First-principles data

r2SCAN+rVV10 predicts that triclinic BiBr8CsSn2 [P-1] has an electrons per atom (filled shells, Cs 5p) of 6.0, a band centre from the valence band top (filled shells, Cs 5p) of -7.38 eV, an electrons per atom (filled shells, Bi 6s) of 2.0, a band centre from the valence band top (filled shells, Bi 6s) of -10.11 eV, an electrons per atom (filled shells, Bi 6p) of 2.0 and an electrons per atom (filled shells, Sn 5s) of 1.9.
DFT (r2SCAN) gives Gd3TaO7 [Pnma] an electrons per atom (filled shells, O 2p) of 4.9 and a band centre from the valence band top (filled shells, O 2p) of -2.13 eV.
DFT (r2SCAN) predicts that tetragonal Ag2MnPd9 [P4/mmm] has an electrons per atom (filled shells, Mn 3d) of 5.4, a band centre from the Fermi level (filled shells, Mn 3d) of -2.85 eV, an electrons per atom (filled shells, Pd 4d) of 9.4, a band centre from the Fermi level (filled shells, Pd 4d) of -2.43 eV, an electrons per atom (filled shells, Ag 4d) of 9.8 and a band centre from the Fermi level (filled shells, Ag 4d) of -4.31 eV.
DFT (r2SCAN) gives rhombohedral C4MgO12Zn3 [R-3] an electrons per atom (filled shells, Zn 3d) of 10, a band centre from the valence band top (filled shells, Zn 3d) of -4.26 eV, an electrons per atom (filled shells, C 2p) of 1.4, a band centre from the valence band top (filled shells, C 2p) of -6.54 eV, an electrons per atom (filled shells, O 2p) of 4.9 and a band centre from the valence band top (filled shells, O 2p) of -3.73 eV.
DFT (r2SCAN) gives orthorhombic Er5Pt4 [Pnma] an electrons per atom (filled shells, Er 5d) of 2.0, a band centre from the Fermi level (filled shells, Er 5d) of -2.92 eV, an electrons per atom (filled shells, Pt 5d) of 9.0 and a band centre from the Fermi level (filled shells, Pt 5d) of -3.77 eV.
DFT (r2SCAN) predicts that monoclinic Co3Lu2Si5 [C2/c] has an electrons per atom (filled shells, Si 3p) of 2.8 and a band centre from the Fermi level (filled shells, Si 3p) of -4.28 eV.
DFT (r2SCAN) predicts that La2Au3SnGe4 [P-4m2] has an electrons per atom (filled shells, La 5d) of 2.1, a band centre from the Fermi level (filled shells, La 5d) of -3.08 eV, an electrons per atom (filled shells, La 4f) of 0.2, a band centre from the Fermi level (filled shells, La 4f) of -1.69 eV, an electrons per atom (filled shells, Au 5d) of 9.5 and a band centre from the Fermi level (filled shells, Au 5d) of -5.62 eV.
r2SCAN+rVV10 gives monoclinic AgO4Te [P2/m] an electrons per atom (filled shells, O 2p) of 5.0 and a band centre from the valence band top (filled shells, O 2p) of -3.59 eV.
r2SCAN+rVV10 gives C15H14O2S [P-1] an electrons per atom (filled shells, S 3p) of 3.8 and a band centre from the valence band top (filled shells, S 3p) of -3.71 eV.
r2SCAN+U+rVV10 predicts that KAgMnBr6 [P312] has an electrons per atom (filled shells, Br 4p) of 5.5 and a band centre from the valence band top (filled shells, Br 4p) of -1.85 eV.
r2SCAN+rVV10 gives tetragonal Au4BaBi2 [I4/mmm] an electrons per atom (filled shells, Ba 5p) of 6.0, a band centre from the Fermi level (filled shells, Ba 5p) of -13.80 eV, an electrons per atom (filled shells, Au 5d) of 9.7, a band centre from the Fermi level (filled shells, Au 5d) of -4.38 eV, an electrons per atom (filled shells, Bi 6s) of 1.9 and a band centre from the Fermi level (filled shells, Bi 6s) of -10.99 eV.
r2SCAN+rVV10 gives YZrSb [I4/mmm] an electrons per atom (filled shells, Sb 5p) of 3.7 and a band centre from the Fermi level (filled shells, Sb 5p) of -3.31 eV.
DFT (r2SCAN) predicts that tetragonal Ga2LaRh2 [P4/nmm] has an electrons per atom (filled shells, Ga 4s) of 1.1, a band centre from the Fermi level (filled shells, Ga 4s) of -6.81 eV, an electrons per atom (filled shells, Ga 4p) of 2.0 and a band centre from the Fermi level (filled shells, Ga 4p) of -2.91 eV.
DFT (r2SCAN) gives tetragonal Ca5Cu3 [I4/mcm] an electrons per atom (filled shells, Cu 3d) of 9.9 and a band centre from the Fermi level (filled shells, Cu 3d) of -2.90 eV.
DFT (r2SCAN) gives rhombohedral Al8YZr3 [R3m] an electrons per atom (filled shells, Y 4d) of 2.3, a band centre from the Fermi level (filled shells, Y 4d) of -2.08 eV, an electrons per atom (filled shells, Zr 4d) of 3.2, a band centre from the Fermi level (filled shells, Zr 4d) of -1.74 eV, an electrons per atom (filled shells, Al 3p) of 2.3 and a band centre from the Fermi level (filled shells, Al 3p) of -3.62 eV.
DFT (r2SCAN) gives tetragonal MgPt2Sc2 [P4/mbm] an electrons per atom (filled shells, Sc 3d) of 1.8, a band centre from the Fermi level (filled shells, Sc 3d) of -2.64 eV, an electrons per atom (filled shells, Pt 5d) of 9.1 and a band centre from the Fermi level (filled shells, Pt 5d) of -3.69 eV.